First-principles data

NbOsRh2 [#12]
functional: r2SCAN
unit cell volume (Z = 2): 116.7 Å³

Ba2CuReO6 [#225]
functional: r2SCAN
unit cell volume (Z = 4): 545.2 Å³

Mg2Hg2SSe3 [#160]
functional: HSE06
unit cell volume (hexagonal axes, 24 atoms): 646.9 Å³
volume per atom: 26.95 Å³

BaPb2Te3 [#164]
functional: r2SCAN
unit cell volume: 227.2 Å³
number of atoms in the cell: 6
volume per atom: 37.87 Å³

SnMoTe4 [#10]
functional: r2SCAN+rVV10
unit cell volume (Z = 1): 174.1 Å³

CaYZnIn [#216]
functional: r2SCAN
unit cell volume (Z = 4): 407.2 Å³

calcium tantalum oxynitride [#26]
functional: revPBE+D3
unit cell volume: 245.0 Å³
number of atoms in the cell: 20
volume per atom: 12.25 Å³

Bi2MgS4 [#12]
functional: r2SCAN
unit cell volume (Z = 4): 682.9 Å³

BiSbSe3 [#31]
functional: rVV10
unit cell volume (20 atoms): 586.0 Å³

ScZr2N3F2 [#63]
functional: r2SCAN
unit cell volume (32 atoms): 472.3 Å³

ordered Mg0.5Cd0.5Te [#38]
functional: SOGGA
unit cell volume: 530.4 Å³
number of atoms in the cell: 16

Rb3AsSe4 [R3c]
functional: PBEsol
unit cell volume (hexagonal axes): 1632 Å³
number of formula units Z: 6

CaWO4 [I41/a]
functional: PBEsol
unit cell volume: 307.0 Å³
number of atoms in the cell: 24

CrIr [#51]
functional: PBEsol
unit cell volume (4 atoms): 50.64 Å³

HgCd3S3Te [#156]
functional: MACE-MPA-0 (machine-learned potential)
unit cell volume: 231.9 Å³
number of formula units Z: 1
volume per atom: 28.99 Å³

Ca2Ru2BC [P4mm]
functional: r2SCAN
unit cell volume: 119.1 Å³
number of atoms in the cell: 6